{"formula": "Ti6C4Sb", "sg": "Cmcm", "xc": "DFT-r2SCAN", "absorption of a small sphere in water (400 to 700 nm) [μm²/μm³]": 13, "absorption of a small sphere in water (700 to 1350 nm) [μm²/μm³]": 5.9}
{"formula": "Pt3RhNb4", "sg": "P4/mmm", "xc": "DFT-r2SCAN", "absorption of a small sphere in water (400 to 700 nm) [μm²/μm³]": 12, "absorption of a small sphere in water (700 to 1350 nm) [μm²/μm³]": 4.1}
{"formula": "ZrPdAl2", "sg": "Cmcm", "xc": "DFT-r2SCAN", "absorption of a small sphere in water (400 to 700 nm) [μm²/μm³]": 15, "absorption of a small sphere in water (700 to 1350 nm) [μm²/μm³]": 4.5}
{"formula": "SnNi2Er6", "sg": "Immm", "xc": "DFT-r2SCAN", "absorption of a small sphere in water (400 to 700 nm) [μm²/μm³]": 17, "absorption of a small sphere in water (700 to 1350 nm) [μm²/μm³]": 5.7}